Computed values

- TbMg(100) grown on BeS(110): r²SCAN+rVV10 (remark: this method failed a lab check: work of separation) W_sep 1.19 J m⁻²